Computed values

| Formula | Symmetry | Theory | Remark | Result |
|---|---|---|---|---|
| V2MnPd9 | P4/mmm | DFT (PBEsol) | other calculations of this phase find no net moment | total magnetic moment per formula unit 5.63 μB |
| NiAuSn2Bi4 intermetallic | C2/m, #12 | r²SCAN+rVV10 | - | total magnetic moment 0.00 μB per formula unit |